1. Rb3KTl2Cl6 [C2/m, monoclinic]: r2SCAN+rVV10 heat capacity per unit mass at constant volume and 298 K 0.320 J/g·K
2. Na2TeI6 [R-3, rhombohedral]: HSE06 theoretical E_g (direct) 2.68 eV, theoretical band gap with SOC 2.14 eV, theoretical spin-orbit-corrected direct band-gap energy 2.24 eV
3. P-3m1 SrMg2Sb2(10-11) on P-3m1 BaMg2Sb2(10-11): r2SCAN+rVV10 with HSE06 band edges valence-band edge of SrMg2Sb2 above that of BaMg2Sb2 0.0642 eV, conduction-band edge of SrMg2Sb2 above that of BaMg2Sb2 0.193 eV
4. B19.8Si11.4Ti5.5O63.4 glass: r2SCAN+rVV10 (remark: a learned potential made the glass) phonon heat capacity C_v(500 K) in the harmonic approximation 1.04 J/g·K, phonon heat capacity C_v(600 K) in the harmonic approximation 1.12 J/g·K
5. Ba2SrAg2 [P4/mbm, tetragonal]: r2SCAN magnitude of the Sr quadrupole coupling constant 6.21 MHz, highest ν_NQR(Sr) 1.04 MHz, principal EFG component V_zz at the Ag site 3.75 ×10²¹ V/m², silver electric field gradient (EFG) asymmetry parameter 0.71
6. PdAu4Zn [C2/m, monoclinic]: r2SCAN product of resistivity and electron mean free path along the least favourable axis 15.9 ×10⁻¹⁶ Ω m²
7. Gd4Ni6Al23 [C2/m, monoclinic]: r2SCAN N(E_F) 0.25 per eV per atom
8. Cu2SbCl6 [C2, monoclinic]: r2SCAN+U+rVV10 Cu spin moment magnitude (with SOC) 0.32 Bohr magnetons, net spin moment μ_S from a spin-orbit calculation 0.99 μB per formula unit